Computed values

When Ba2CoSn (space group R3m) is calculated with DFT-HSE06 (remark: without LO-TO splitting), the highest zone-center phonon is 147 cm⁻¹.
When BPSe4 (space group I-4) is calculated with DFT-r2SCAN (remark: without LO-TO splitting), the highest zone-center phonon is 593 cm⁻¹.
When CaAu3Si (space group I4mm) is calculated with DFT-HSE06 (remark: doubtful: it relaxed to a cell whose proportions differ from the given one's by over 8%; without LO-TO splitting), the highest zone-center phonon is 343 cm⁻¹.
We ran DFT-r2SCAN on GaGeO3 (space group P-31m) (-3.6% uniaxial strain along [11-20]) (remark: without LO-TO splitting) and found that its highest zone-center phonon is 816 cm⁻¹.